ZnCo2Nb in Fm-3m, cubic by r²SCAN => unit cell volume (Z = 4) 207.8 Å³
tetragonal potassium hexabromostannate(IV) by GGA-PBE => unit cell volume (18 atoms) 639.8 Å³
KInSe2O6 in Pnma, orthorhombic by r²SCAN => unit cell volume 621.6 Å³, number of formula units Z 4
MoNb2AlC3 in Cm by PET-MAD-S 1.6 (machine-learned potential) => unit cell volume (Z = 2) 162.9 Å³